First-principles data

formula, space group, functional, result
Ta-Mo-Rh compound TaMo5Rh2, "P-4m2, #115", r2SCAN, unit-cell volume 124.1 Å³; number of atoms in the cell 8
YTi3N4, Pm-3m, PET-OMAD-S (machine-learned potential), conventional cell volume (8 atoms) 84.46 Å³
cesium nickel uranium selenide (CsNiUSe3), "Cmcm, #63", r2SCAN+rVV10, unit cell volume 676.6 Å³; number of atoms in the cell 24
strontium lead copper arsenide (SrPbCu2As2), "P-3m1, #164", BEEF-vdW, unit-cell volume 137.3 Å³; number of atoms in the cell 6
NeCoF3, P4/mbm, r2SCAN+U, cell volume V 113.2 Å³; number of formula units Z 2
HfBr2F2, "P4/mmm, #123", r2SCAN+rVV10, cell volume (Z = 1) 148.9 Å³
rubidium thallium sulfide (RbTlS), "P3m1, #156", r2SCAN, unit cell volume (3 atoms) 103.6 Å³
magnesium zinc telluride (MgZnTe2), "R3m, #160", BLYP, volume of the conventional unit cell (hexagonal axes) 412.9 Å³; number of formula units Z 3; volume per atom 34.41 Å³